Computed values

Crystal & Symmetry & Theory & Unit cell volume (9 atoms) [Å³] \\
\hline
cubic sodium silver zirconium sulfide NaAg$_3$ZrS$_4$ & P$\bar{4}$3m, no. 215 & r2SCAN+rVV10 & 223.1 \\